Simulation summary

When Fm-3m Al(100) on I4/mcm TlInSe2(100), fit 4 is calculated with r2SCAN+rVV10 (remark: this method failed a lab check: work of separation), the work of separation per unit area is 0.470 J m-2.